| Formula | Symmetry | System | Theory | Isomer shift against NpAl2 (Np) [mm/s] | Quadrupole coupling (Np) [mm/s] | Field gradient Vzz (Np) [×10²¹ V/m²] | Field gradient's asymmetry (Np) |
|---|---|---|---|---|---|---|---|
| strontium yttrium neptunium oxide (SrYNpO6) | No. 163 | neptunium-237 Mössbauer spectra | r2SCAN | -82 | 59.70 | 30.5 | 0.00 |